Computed values

- Pt5TaZn4 (space group P4/mmm, tetragonal): r2SCAN (V_xx − V_yy)/V_zz at the Ta site 0.00
- O12ScSr4Ti3 (space group Im-3m, cubic): r2SCAN (V_xx − V_yy)/V_zz at the Ti site 0.00, Ti quadrupolar coupling magnitude 31.9 MHz, highest NQR transition frequency for Ti 6.84 MHz
- Br6CsLiZr (space group P-31c, trigonal): r2SCAN+rVV10 (V_xx − V_yy)/V_zz at the Zr site 0.00, Zr quadrupolar coupling magnitude 2.00 MHz, highest NQR transition frequency for Zr 0.599 MHz, main component V_zz of the EFG tensor at Br 13.4 ×10²¹ V/m², (V_xx − V_yy)/V_zz at the Br site 0.23, Br quadrupolar coupling magnitude 99.9 MHz
- IrNiO6Pt (space group P-31c, trigonal): r2SCAN+U (V_xx − V_yy)/V_zz at the Ni site 0.00, main component V_zz of the EFG tensor at O -9.75 ×10²¹ V/m², (V_xx − V_yy)/V_zz at the O site 0.41
- SrCaZn2Ge2 (space group P-3m1): r2SCAN (V_xx − V_yy)/V_zz at the Zn site 0.00, Zn quadrupolar coupling magnitude 32.9 MHz, highest NQR transition frequency for Zn 9.88 MHz, main component V_zz of the EFG tensor at Ge -1.47 ×10²¹ V/m², (V_xx − V_yy)/V_zz at the Ge site 0.00, Ge quadrupolar coupling magnitude 6.96 MHz
- CuHfPt (space group I4mm, tetragonal): r2SCAN (V_xx − V_yy)/V_zz at the Hf site 0.00, main component V_zz of the EFG tensor at Cu -1.96 ×10²¹ V/m², (V_xx − V_yy)/V_zz at the Cu site 0.00
- AuCuHf (space group P4/mmm, tetragonal): r2SCAN (V_xx − V_yy)/V_zz at the Cu site 0.00